Computed values

| compound | functional | remark | threshold-voltage change (ΔV_TH) [V] | additional thickness [Å] | energy per cation relative to the crystalline oxide [eV] |
|---|---|---|---|---|---|
| amorphous SiO2/largely crystalline HfO2 with an oxide layer of Ag | r2SCAN | a learned potential made the glass | -0.943 | 1.907 | -0.014 |